First-principles data

- Ba₂TiVO₆ [I4/mmm]: HSE computed E_g (direct) 2.03 eV
- LaCo₃Pd₂ [Cmmm], uniaxial [010] strain of -3%, laterally clamped: MACE-MPA-0 (machine-learned potential) lowest optical phonon frequency at Γ (imaginary shown as negative) 76.33 cm-1
- Ti2SnC MAX phase [P63/mmc]: r²SCAN Ti 3d PDOS per atom integrated over occupied states 2.9, band center ε_3d − E_F of occupied Ti states -2.62 eV, Sn 5s PDOS per atom integrated over occupied states 1.4, band center ε_5s − E_F of occupied Sn states -7.85 eV, Sn 5p PDOS per atom integrated over occupied states 2.9, C 2p PDOS per atom integrated over occupied states 3.4
- C₁₂H₇Cl₂NO₆ [Pc]: r2SCAN+rVV10 cell volume per atom 11 Å³/atom
- Bi5CuS8 [C2]: r2SCAN + SOC (remark: The undoped crystal's own electrons and holes change the coefficient by 10 μV/K or more up to 10²⁰ per cm³ at 300 K, up to 10²⁰ at 600 K and up to 10²¹ at 900 K, and the second set's often at heavier doping and lower temperature too. Those values, of which some even have their sign reversed, hang on the overlap, and on giving electrons and holes the same relaxation time. r2SCAN can close a real gap. HSE06 gives these bands a gap of 0.32 eV) intrinsic S at room temperature -23 μV K⁻¹, intrinsic S at 600 K -21 μV K⁻¹, intrinsic S at 900 K -23 μV K⁻¹
- Ti₃Ni₄Sb₄ [I-42m]: r²SCAN Ti root mean square displacement (1D RMSD) at 298 K 0.067 Å, Ni root mean square displacement (1D RMSD) at 298 K 0.069 Å, Sb root mean square displacement (1D RMSD) at 298 K 0.068 Å
- Tl₃CdFe₂F₉ [C2]: r2SCAN+U DOS effective mass m_d* of the conduction band 0.58 m₀, effective conduction band density of states (300 K) 1.1e+19 per cm³, energy separation to the next conduction band of the same spin 1.09 eV, m_dh* 37 m₀, VB effective density of states at room temperature 5.6e+21 per cm³, ΔE to next VB (same spin) 1.81 eV
- CaRh₂O₄ [Fd-3m]: r2SCAN + SOC (remark: The undoped crystal's own electrons and holes change the coefficient by 10 μV/K or more up to 10¹⁸ per cm³ at 900 K, and the second set's often at heavier doping and lower temperature too. Those values hang on the gap, and on giving electrons and holes the same relaxation time. r2SCAN usually makes a gap too narrow. HSE06 gives these bands a gap of 3.12 eV) intrinsic S at 900 K -690 μV K⁻¹